First-principles data

monoclinic K2CaThSe4 [P2/m, No. 10] was studied in r2SCAN+rVV10, where its E_hull equals 8 meV/atom, its E_coh per atom equals 4.62 eV atom⁻¹, its ρ equals 4.57 g/cm3 and its formation energy with SOC equals -1.965 eV atom⁻¹.
Within HSE06 hybrid DFT, tetragonal LaCe2GeN5 [I4/mcm, No. 140] is found to have a calculated band-gap energy of 1.83 eV.
hexagonal WRe2C2 [P63/mmc, No. 194] was studied in time-dependent r2SCAN, where its energy of the dominant peak in the electron energy-loss spectrum from time-dependent DFT equals 29.1 eV.
monoclinic ScInF4 [C2/c, No. 15] was studied in r2SCAN with HSE06 band edges, where its p-type pinning energy E_pin(p) − E_VBM equals 0.89 eV and its EC − EF at the n-type dopability limit equals 1.99 eV.
Within r2SCAN meta-GGA, tetragonal Sr2MgRh4Sn3 [P-4m2, No. 115] is found to have a bulk modulus K of 94 GPa.
SrV4Si2 [Cmmm] was studied in r2SCAN meta-GGA, where its calculated band-gap energy equals 0.00 eV.
Within mBEEF, tetragonal BeCdGeTe4 [I-4, No. 82] is found to have an atomic volume of 31.1 Å³/atom.
monoclinic MgMoF6 [C2/m, No. 12] was studied in r2SCAN+U+rVV10 shifted to the HSE06 gap, where its calculated onset energy in excess of the band gap Eg equals 2.44 eV, its optical absorption edge at 10 μm⁻¹ (direct transitions only) equals 5.51 eV, its α_dir(589 nm) equals 0.00 per μm and its ideal solar cell efficiency for a 0.5 μm thick absorber with direct absorption only equals 1.1 %.
Within r2SCAN meta-GGA, orthorhombic MgTaNbO6 [P21212, No. 18] (absolute temperature 600 K) is found to have a heat-carrier mean free path (median) of 22 nm, a median velocity of the phonons responsible for heat conduction of 2.9 km/s and a median τph (heat carriers) of 6.7 ps.
Within r2SCAN+rVV10, glassy 60TiO2–26.7Nb2O5–6.7Sc2O3–6.7ZrO2 (mol%) (remark: a learned potential made the glass) is found to have a harmonic heat capacity at 100 K of 0.216 kJ/(kg K), a harmonic heat capacity at 150 K of 0.340 kJ/(kg K), a harmonic heat capacity at 200 K of 0.438 kJ/(kg K), a harmonic heat capacity at 250 K of 0.511 kJ/(kg K), a harmonic heat capacity at 300 K of 0.565 kJ/(kg K) and a harmonic heat capacity at 400 K of 0.636 kJ/(kg K).
Within r2SCAN meta-GGA, hexagonal V4GaC3 [P63/mmc, No. 194] is found to have a rigidity modulus of 174 GPa, a modulus of elasticity in tension of 420 GPa, a Poisson ratio (ν) of 0.20, a ρ of 6.22 g/cm3, a bulk modulus under hydrostatic loading of 237 GPa and an AU of 0.03.
Within r2SCAN with HSE06 band edges, V on W's site in WN2 [Fd-3m] is found to have a number of unpaired electrons (q = 0) of 1 and a number of unpaired electrons (q = -1) of 0.00.
Within r2SCAN meta-GGA, tetragonal VPd14Pt [P4/mmm, No. 123] is found to have an electric field gradient (EFG) Vzz at vanadium nuclei of -2.17 ×10²¹ V/m², an EFG asymmetry (V) of 0.00, a magnitude of CQ(V) of 2.73 MHz and a highest nuclear quadrupole resonance frequency of vanadium of 0.584 MHz.
Within r2SCAN meta-GGA, a N substitutional on O neighboring a N substitutional on O in cuprite Cu2O is found to have a binding energy (N_O⁰ + N_O⁰ -> (N_O-N_O)⁰, positive means attraction) of 0.12 eV, a binding energy (N_O⁻¹ + N_O⁰ -> (N_O-N_O)⁻¹, positive means attraction) of 0.07 eV and a binding energy (N_O⁻¹ + N_O⁻¹ -> (N_O-N_O)⁻², positive means attraction) of -0.36 eV.
orthorhombic Lu2SeO5 [Aem2, No. 39] (in the unit cell of Bi2SeO5) was studied in r2SCAN+D3(BJ), where its average distance from each atom to its closest neighbor equals 1.914 Å and its mean radius of the first coordination shell around the lutetium site equals 2.172 Å.
The (1-11) facet of triclinic MnFe4Ga [P-1, No. 2] was studied in r2SCAN meta-GGA, where its work function φ equals 4.06 eV.
Within r2SCAN meta-GGA, cubic SrCaHfTiO6 [F-43m, No. 216] (remark: signs depend on the cell's orientation) is found to have a d14 coefficient for second-harmonic generation of 0.31 pm/V.
Within rev-vdW-DF2, Ge4SSeTe2 [R3m] (-1.5% biaxial strain in the (0001) plane, other dimensions held) is found to have a calculated direct gap Eg,dir of 0.645 eV.
monoclinic YAlSe3 [Pm, No. 6] was studied in r2SCAN+rVV10, where its E_hull equals 30 meV/atom, its E_coh per atom equals 4.80 eV atom⁻¹ and its ρ equals 4.27 g/cm3.
Within r2SCAN meta-GGA, trigonal AgMgIrF6 [P-31c, No. 163] (absolute temperature 300 K) is found to have a lattice contribution to the thermal conductivity of 1.9 W m-1 K-1, a monoisotopic lattice thermal conductivity of 1.9 W m-1 K-1, a lattice thermal conductivity κL for 100 nm grains of 1.6 W m-1 K-1, a lattice thermal diffusivity of 0.77 mm²/s, a constant-volume heat capacity of 2.46 MJ/(m³ K) and an anharmonic phonon line width in % of frequency (heat-capacity-weighted average) of 3.1.
Within r2SCAN meta-GGA, hexagonal Sc3Mg3Pd2Pt [P-62m, No. 189] is found to have a product of resistivity and electron mean free path along the least favourable axis of 29.3 ×10⁻¹⁶ Ω m².
Within r2SCAN+rVV10, triclinic C15H15N5O4 [P-1, No. 2] is found to have an E_hull of 390 meV/atom, an E_coh per atom of 4.83 eV atom⁻¹ and a ρ of 1.57 g/cm3.
Tl5Pb3Br12 [P-62m] was studied in r2SCAN+rVV10, where its C11 equals 25.9 GPa, its C12 equals 10.9 GPa, its C13 equals 13.1 GPa, its C33 equals 21.2 GPa and its C44 equals 4.0 GPa.
hexagonal Ti3Mo3Ge2Si [P-62m, No. 189] was studied in PET-MAD-S 1.6 (machine-learned potential), where its G_Hill equals 76.97 GPa, its Young's modulus (Voigt–Reuss–Hill average) equals 200.2 GPa, its single-crystal elastic constant C11 equals 281.2 GPa, its single-crystal elastic constant C12 equals 132.7 GPa, its single-crystal elastic constant C13 equals 116.6 GPa and its single-crystal elastic constant C33 equals 226.2 GPa.
Within r2SCAN+rVV10, γ-PdCl2 [P21/c, No. 14] (absolute temperature 300 K) is found to have a frequency ω at which the normalized cumulative κL reaches 50% of 60 cm^-1 and a frequency ω at which the normalized cumulative κL reaches 90% of 148 cm^-1.
As measured, C (Fd-3m) has a shear modulus of 535 GPa (diamond, isotropic average), a Young's modulus of 1141 GPa (diamond, natural diamond), a Poisson's ratio of 0.07 (diamond, CVD), a C11 of 1076 GPa (diamond, 300 K) and a C12 of 125 GPa (diamond, 300 K). Within HSE06+D3, diamond (C) is found to have an isotropic shear modulus of 573 GPa, an isotropic Young's modulus of 1228 GPa, an isotropic Poisson's ratio of 0.0718, a single-crystal elastic constant C11 of 1152 GPa, a single-crystal elastic constant C12 of 141 GPa and a single-crystal elastic constant C13 of 141 GPa.
Within r2SCAN meta-GGA, hexagonal V36CrRh17C18 [P-6m2, No. 187] (spin-restricted) is found to have a formation energy per atom of -0.53 eV atom⁻¹.
orthorhombic TiWB4 [Immm, No. 71] was studied in r2SCAN meta-GGA, where its atomic volume equals 8.6 Å³/atom.
rhombohedral Sb2TeS2 [R-3m, No. 166] was studied in r2SCAN with spin–orbit coupling (remark: The undoped crystal's own electrons and holes change the coefficient by 10 μV/K or more up to 10¹⁸ per cm³ at 600 K and up to 10¹⁹ at 900 K, and the second set's often at heavier doping and lower temperature too. Those values, of which some even have their sign reversed, hang on the gap, and on giving electrons and holes the same relaxation time. r2SCAN usually makes a gap too narrow. HSE06 gives these bands a gap of 1.08 eV), where its intrinsic thermopower at 600 K with a scattering rate proportional to the density of states equals -576 μV K⁻¹ and its intrinsic thermopower at 900 K with a scattering rate proportional to the density of states equals -381 μV K⁻¹.
rhombohedral HfOS [R3m, No. 160] was studied in r2SCAN+rVV10, where its ρ equals 8.02 g/cm3, its energy above the convex hull of competing phases equals 140 meV/atom and its E_coh per atom equals 6.92 eV atom⁻¹.
BaRhSn4 [Cmcm] was studied in r2SCAN meta-GGA, where its hyperbolic spectral bandwidth Δ(ħω) equals 0.00 eV and its absorptive part ε2 of the interband dielectric function averaged from 800 to 2500 nm equals 47.
The (210) surface of Cd4TeSe3 [P-43m] (ending in Se (out of TeSe) over Cd, half a plane of Se and Cd, from the bulk band edges) was studied in HSE06 hybrid DFT, where its surface ionization potential (IP) equals 6.67 eV.